Computed values

CdGeS₄Sr in #40 by G0W0@r2SCAN => calculated Eg^QP (G₀W₀) 3.94 eV; vs lab value: band gap = 2.6 eV (orthorhombic)
Ge₃Se₁₄Sm₆ in #143 by G0W0@r2SCAN (remark: 4f levels left out) => calculated Eg^QP (G₀W₀) 1.94 eV
Ba₂O₇Ra₂ in #51 by G0W0@r2SCAN => calculated Eg^QP (G₀W₀) 4.75 eV
CsLaMgTe₃ in #63 by G0W0@r2SCAN => calculated Eg^QP (G₀W₀) 3.09 eV
Sc2In4O9 in P-3c1 by G0W0@r2SCAN => calculated Eg^QP (G₀W₀) 4.36 eV